DFT results

At the HSE06 level, NaMn₃(CO₃)₄ (No. 155) shows a largest absolute integrated magnetization in any Mn atomic sphere of 4.03 Bohr magnetons.
At the r2SCAN level, hexagonal ErPdAl shows a closest Pd–Al contact distance of 2.60 Å and a closest Er–Pd contact distance of 2.91 Å.
According to EAM (force field), B2 AuMg (Pm-3m) (+2.25% biaxial strain in the (001) plane, other dimensions held) has a lowest q = 0 optical phonon frequency ν_opt (minus sign if imaginary) of 228.6 cm⁻¹.
At the r2SCAN level, P₂Se₂O₉ (No. 9) shows a shear modulus G of 43.1 GPa, a Young's modulus of elasticity of 105 GPa, a Poisson's coefficient ν of 0.22, a crystallographic density Dx of 3.89 g/cm^3, a bulk modulus of 59.2 GPa and a universal anisotropy index (5G_V/GR + KV/KR − 6) of 0.59.
At the PBEsol + spin-orbit coupling level, LuIr₂ intermetallic (No. 227) shows an electron–phonon mass-enhancement parameter λ of 0.55, a relative contribution of the three lowest phonon branches to λ of 17 %, a superconducting Tc of 1.4 K, a Tc^aniso of 1.5 K, a Tc^McMillan of 1.5 K and a Tc (Allen-Dynes) of 1.5 K. Measurements on LuIr2 (Fd-3m) find a superconducting temperature of 2.47 K (C15).
At the r2SCAN level, a (101̄1) slab of calcium vanadium oxide CaVO₃ (No. 167) (terminated by a half layer of CaO over O) shows a work function of 3.62 eV.
At the r2SCAN level, the interchange of one B atom and one Sc atom in Ba₂Sc₂(B₂O₅)(BO₃)₂ (No. 15) (charge: 0) (remark: ends as another defect, in which an exchanged atom lies far from the site that it was given) shows a formation energy of a close antisite pair of 2.86 eV.
At the r2SCAN level, BaVOF₅ (No. 57) shows a distance to the convex hull of 0.0 meV atom⁻¹, a cohesive energy per atom of 5.20 eV per atom and a crystallographic density Dx of 4.15 g/cm^3.
At the r²SCAN+U level, CoTa2O6 (P321) shows a Nv at room temperature of 7.4e+20 cm^-3, an energy separation to the next valence band of the same spin of 0.00 eV and an absolute VBM↑–VBM↓ separation of 0.01 eV.
At the r2SCAN level, the ruthenium cobalt aluminum carbide RuCo₂AlC (No. 123) (remark: doubtful) shows a ΔEf of -0.16 eV per atom.
According to r²SCAN + spin-orbit coupling, electrons in BaCa2Te3 (P-3m1) has a S (300 K, doping 1e+18 cm⁻³) of -489 uV/K, a S (300 K, doping 1e+19 cm⁻³) of -293 uV/K, a S (300 K, doping 1e+20 cm⁻³) of -120 uV/K and a S (300 K, doping 1e+21 cm⁻³) of -29 uV/K.
According to r²SCAN+D3(BJ), the Pb_Bi defect (site 1 of 4) in bismuth bromide BiBr (No. 2) (on 1 of 16 sublattice sites) has a lattice parameter a of 4.269 Å, a cell length b of 7.040 Å, a lattice parameter c of 19.55 Å, an average distance from the dopant site to its 5 nearest neighbors of 3.053 Å and a volume change per atom of -0.353 %.